Simulation summary

Q: What does LAK give for BeCd3Se4 in P-43m, no. 215?
A: The volume is 26.7 Å³/atom.